{"formula": "SrGe3S4", "sg": "Pm", "case": "at 600 K", "xc": "r2SCAN", "median heat-carrier speed in the most thermally conductive direction [km s⁻¹]": 1.5, "median lifetime of heat-carrying phonons along the direction of highest thermal conductivity [ps]": 1.7}
{"formula": "HoBi2O4Cl", "sg": "P4/mmm, #123", "case": "at a temperature of 600 K", "xc": "r2SCAN", "median heat-carrier speed in the most thermally conductive direction [km s⁻¹]": 2.1, "median lifetime of heat-carrying phonons along the direction of highest thermal conductivity [ps]": 5.3}
{"formula": "Cs2CaH4", "sg": "I4/mmm", "case": "at 300 K", "xc": "r2SCAN", "median heat-carrier speed in the most thermally conductive direction [km s⁻¹]": 1.6, "median lifetime of heat-carrying phonons along the direction of highest thermal conductivity [ps]": 20}
{"formula": "high-temperature BaSiO3", "case": "at a temperature of 300 K", "xc": "r2SCAN", "median heat-carrier speed in the most thermally conductive direction [km s⁻¹]": 2.3}